Cr$_{3}$Ge (space group Pm$\bar{3}$n, cubic) was studied in r2SCAN, where its total spin moment equals 0.00 μB/formula unit.
Ti$_{2}$ZrMoTe$_{8}$ (space group P2/m, monoclinic) was studied in HSEsol (remark: another spin order may be lower), where its total spin moment equals 2.52 μB/formula unit.
K$_{2}$CoSi$_{2}$O$_{6}$ (space group C222$_{1}$, orthorhombic) was studied in r2SCAN (remark: another spin order may be lower), where its total spin moment equals 3.00 μB/formula unit.
Within r2SCAN, Nb$_{3}$Ge$_{5}$ (space group C2, monoclinic) is found to have a total spin moment of 0.00 μB/formula unit.
K2TeS2 (space group Cmc21) was studied in r2SCAN+rVV10, where its total spin moment equals 0.00 μB/formula unit.
Cr3O5 (space group P-1) was studied in r2SCAN+U, where its total spin moment equals 0.00 μB/formula unit.
Sr2Mn2SnO8 (space group C2/m) was studied in HSE06 (remark: other calculations of this phase find no net moment), where its total spin moment equals 6.00 μB/formula unit.
Within r2SCAN, CaCd$_{2}$Cl$_{6}$ (space group C2/m, monoclinic) is found to have a total spin moment of 0.00 μB/formula unit.
NbV$_{3}$C$_{2}$ (space group Imma, orthorhombic) was studied in r2SCAN+rVV10, where its total spin moment equals 0.00 μB/formula unit.
K2BaIrO4 (space group I-4m2) was studied in LDA, where its total spin moment equals 0.00 μB/formula unit.
Ni$_{6}$SiGa (space group P4/mmm, tetragonal) was studied in optB86b-vdW, where its total spin moment equals 0.92 μB/formula unit.
Within PBEsol, Sr2ZnS3 (space group Pnma) is found to have a total spin moment of 0.00 μB/formula unit.
TaMnP (space group P4/nmm) was studied in revTPSS (remark: another spin order may be lower), where its total spin moment equals 1.64 μB/formula unit.
Within TASK, NaErTe$_{2}$ (space group R$\bar{3}$m, rhombohedral) (remark: other calculations of this phase find no net moment) is found to have a total spin moment of 2.92 μB/formula unit.
CoAgCu$_{4}$ (space group Cm, monoclinic) was studied in PBEsol (remark: another spin order may be lower), where its total spin moment equals 1.42 μB/formula unit.
Within r2SCAN, Sc$_{3}$Ti$_{5}$N$_{8}$ (space group R$\bar{3}$m, rhombohedral) is found to have a total spin moment of 0.00 μB/formula unit.
Tl$_{3}$SiTe$_{3}$ (space group P$\bar{1}$, triclinic) was studied in r2SCAN+rVV10, where its total spin moment equals 0.00 μB/formula unit.
Os$_{2}$Al$_{3}$ (space group I4/mmm, tetragonal) was studied in r2SCAN, where its total spin moment equals 0.00 μB/formula unit.
NaLiSr$_{2}$H$_{6}$ (space group Fm$\bar{3}$m, cubic) was studied in r2SCAN+rVV10, where its total spin moment equals 0.00 μB/formula unit.
Sc$_{7}$Ga$_{2}$Te$_{2}$ (space group Imm2, orthorhombic) was studied in r2SCAN+rVV10, where its total spin moment equals 0.00 μB/formula unit.
PaBe$_{13}$ (space group Fm$\bar{3}$c, cubic) was studied in r2SCAN, where its total spin moment equals 0.00 μB/formula unit.
Within LDA, ZrWCoSi2 (space group I-4m2) (remark: another spin order may be lower) is found to have a total spin moment of 1.02 μB/formula unit.
Mg$_{5}$CrNi$_{2}$O$_{8}$ (space group P4/mmm, tetragonal) was studied in HSE06 (remark: another spin order may be lower), where its total spin moment equals 7.57 μB/formula unit.
Within r2SCAN, Pd3USe4 (space group Pm-3n) is found to have a total spin moment of 2.58 μB/formula unit.
Within r2SCAN, GdTa$_{2}$Ge$_{2}$ (space group I4/mmm, tetragonal) is found to have a total spin moment of 7.15 μB/formula unit.
Within HSE06, CrCl3 (space group C2/m) is found to have a total spin moment of 3.0 μB/formula unit.
Within r2SCAN+rVV10, MgMo$_{3}$S$_{4}$ (space group P$\bar{1}$, triclinic) is found to have a total spin moment of 0.00 μB/formula unit.
FeTi2VO6 (space group P1) was studied in r2SCAN+U, where its total spin moment equals 0.00 μB/formula unit.
Ba$_{2}$MnMoO$_{6}$ (space group Fm$\bar{3}$m, cubic) was studied in LDA (remark: other calculations of this phase find no net moment), where its total spin moment equals 3.32 μB/formula unit.
Lu$_{2}$YPt$_{2}$ (space group C2/m, monoclinic) was studied in r2SCAN, where its total spin moment equals 0.00 μB/formula unit.
Ni7Ru (space group Fm-3m) was studied in PBEsol (remark: doubtful), where its total spin moment equals 3.79 μB/formula unit.
CsSrMnCrN$_{4}$ (space group Pbcm, orthorhombic) was studied in r2SCAN (remark: the magnetic order is undecided), where its total spin moment equals 0.00 μB/formula unit.